| crystal | symmetry | functional | unit cell volume [Å³] | number of formula units Z |
|---|---|---|---|---|
| orthorhombic Tb2RuS4 (terbium ruthenium sulfide) | Pbam | r²SCAN | 280.6 | 2 |